Computed values

When Y6GeSi2Se3 in C2/m is calculated with r²SCAN, the volume is 25.0 Å^3/atom.
We ran GGA-PBEsol on GaIn2Lu2N5 in R-3m and found that its volume is 12.1 Å^3/atom.
When CuRu2(P2O7)2 in P-1 is calculated with r²SCAN, the volume is 12.1 Å^3/atom.
When Ir3CoY2P4 in P-4m2 is calculated with r²SCAN, the volume is 15.8 Å^3/atom.
We ran r²SCAN on Al2Au4Ba3 in C2/m and found that its volume is 28.0 Å^3/atom.
When ZrPd5 in C2/m is calculated with r²SCAN, the volume is 15.7 Å^3/atom.
When Au4CaSi in Cmcm is calculated with r²SCAN, the volume is 19.1 Å^3/atom.
We ran HSE12s on wolframite-type MoNiO4 (biaxially strained by -1% in the (010) plane) (remark: not the ground state) and found that its volume is 10.4 Å^3/atom.